Simulation summary

* Al4 Cu3 Ru1 (P4/mmm): r2SCAN+rVV10 unit cell volume 103.7 Å³, number of atoms in the cell 8, volume per atom 12.96 Å³